r2SCAN+rVV10 predicts that a tetragonal Pr₂O₂Te (103)/cubic InP (110) stack has an ideal work of separation of 0.695 J/m², a shortest interfacial contact distance of 2.20 Å and a potential step due to the interface dipole of -0.875 eV. r2SCAN+rVV10 gives a TiO₂ (112) [I4₁/amd]/bixbyite Ho₂O₃ (100) stack an ideal work of separation of 1.54 J/m², a shortest interfacial contact distance of 1.77 Å and a potential step due to the interface dipole of 0.64 eV. r2SCAN+rVV10 gives a trigonal La₂O₃ (0001)/rhombohedral InF₃ (0001) stack an ideal work of separation of 1.15 J/m², a shortest interfacial contact distance of 2.05 Å and a potential step due to the interface dipole of -0.73 eV. r2SCAN+rVV10 gives P42/mnm MgSb2O6(001) on I4/mmm Ba4As2O(001) an ideal work of separation of 1.84 J/m², a shortest interfacial contact distance of 2.48 Å and a potential step due to the interface dipole of 1.64 eV. r2SCAN+rVV10 predicts that a Fe2P-type Pd₂Si (112̄1)/tetragonal Nb₅Si₃ (110) stack has an ideal work of separation of 3.67 J/m², a shortest interfacial contact distance of 2.45 Å and a contact potential difference of 1.01 eV. r2SCAN+rVV10 gives a hexagonal InN (112̄0)/cubic BaZrO₃ (100) stack an ideal work of separation of 2.29 J/m², a shortest interfacial contact distance of 2.14 Å and a potential step due to the interface dipole of 1.01 eV. r2SCAN+rVV10 predicts that a trigonal Ti₂O (0001)/trigonal CaMg₂As₂ (0001) stack (remark: this method failed a lab check: work of separation) has an ideal work of separation of 1.69 J/m². r2SCAN+rVV10 predicts that Sb(0001) on InTaO4(010) (wolframite structure) (remark: this method failed a lab check: a work of adhesion's change between two substrates) has an ideal work of separation of 0.49 J/m², a work of adhesion (lesser of the work of separation and twice the metal surface energy) of 0.49 J/m² and a θc of 51 °.